Simulation summary

DFT-r2SCAN run on Na₆GaF₁₂ in R3̄ finished: NN Ga–F separation = 1.90 Å, first-neighbor distance r(F–F) = 1.98 Å, NN Na–F separation = 2.24 Å
DFT-r2SCAN run on Zr₂ON₂ in P1 finished: NN Zr–N separation = 2.09 Å, NN Zr–O separation = 2.14 Å
r2SCAN+rVV10 run on CaBiS₂F in P4/nmm finished: NN Ca–F separation = 2.36 Å, NN Bi–S separation = 2.50 Å
DFT-r2SCAN run on KCuNiSe₃ in P2₁/m finished: NN Ni–Se separation = 2.38 Å, NN Cu–Se separation = 2.42 Å, NN K–Se separation = 3.33 Å
DFT-r2SCAN run on Ca₂TaN₃ in Cmc2₁ finished: NN Ta–N separation = 1.88 Å, NN Ca–N separation = 2.37 Å
DFT-r2SCAN run on NaLi₂US₄ in I4̄m2 finished: NN U–S separation = 2.50 Å, NN Li–S separation = 2.63 Å, NN Na–S separation = 2.72 Å
DFT-r2SCAN run on Mg₂ZrNbN₄ in P2/m finished: NN Nb–N separation = 2.15 Å, NN Zr–N separation = 2.21 Å, NN Mg–N separation = 2.22 Å
r2SCAN+rVV10 run on RbNaSrCl4 in P21/m finished: NN Na–Cl separation = 2.58 Å, NN Sr–Cl separation = 2.89 Å, NN Rb–Cl separation = 3.16 Å
DFT-r2SCAN run on ZrNi5Al2 in I4/mmm finished: NN Ni–Al separation = 2.44 Å, first-neighbor distance r(Ni–Ni) = 2.64 Å, NN Zr–Ni separation = 2.64 Å
DFT-r2SCAN run on RuAsTe in P2₁/c finished: NN Ru–As separation = 2.43 Å, NN Ru–Te separation = 2.67 Å
r2SCAN+rVV10 run on CsRb₃Au₂P₂ in Pm finished: NN Au–P separation = 2.40 Å, NN Rb–P separation = 3.42 Å, NN Cs–P separation = 3.55 Å
r2SCAN+rVV10 run on Cs₂TiSe₄ in C2/m finished: NN Ti–Se separation = 2.31 Å, first-neighbor distance r(Se–Se) = 2.38 Å, NN Cs–Se separation = 3.64 Å
DFT-r2SCAN run on HfCu₂Zn₄ in I4/mmm finished: first-neighbor distance r(Cu–Cu) = 2.43 Å, first-neighbor distance r(Zn–Zn) = 2.50 Å, NN Hf–Zn separation = 2.74 Å
DFT-r2SCAN run on BaPd₂GeSb in P4/nmm finished: NN Pd–Ge separation = 2.59 Å, NN Pd–Sb separation = 2.70 Å, NN Ba–Ge separation = 3.45 Å
r2SCAN+U run on Ag2MgCoF6 in P21/c finished: NN Mg–F separation = 1.98 Å, NN Co–F separation = 2.04 Å, NN Ag–F separation = 2.39 Å
DFT-r2SCAN run on Ca₉In₃N₂ in P3̄m1 finished: NN Ca–N separation = 2.34 Å, NN Ca–In separation = 3.51 Å
DFT-r2SCAN run on RbNa₂BO₃ in Pmmn finished: NN B–O separation = 1.38 Å, NN Na–O separation = 2.30 Å, NN Rb–O separation = 2.86 Å
DFT-r2SCAN run on Nb₁₄PtSn in Cmmm finished: first-neighbor distance r(Nb–Nb) = 2.80 Å, NN Nb–Pt separation = 2.83 Å, NN Nb–Sn separation = 2.87 Å
DFT-r2SCAN run on V₁₁Pt in Immm finished: first-neighbor distance r(V–V) = 2.50 Å, NN V–Pt separation = 2.63 Å
DFT-r2SCAN run on Ca₃Cu₂O₅ in Immm finished: NN Cu–O separation = 1.90 Å, NN Ca–O separation = 2.31 Å
r2SCAN+rVV10 run on CsCuIrBr₆ in C2 finished: NN Cu–Br separation = 2.44 Å, NN Ir–Br separation = 2.47 Å, NN Cs–Br separation = 3.54 Å
r2SCAN+rVV10 run on Hg₃Se₂Br₂ in C2/m finished: NN Hg–Se separation = 2.51 Å, NN Hg–Br separation = 2.87 Å
DFT-r2SCAN run on Ru₂InP in Pmmn finished: NN Ru–P separation = 2.28 Å, NN Ru–In separation = 2.85 Å
DFT-r2SCAN run on TiCuIn in P6₃/mmc finished: NN Cu–In separation = 2.56 Å, first-neighbor distance r(Ti–Ti) = 2.93 Å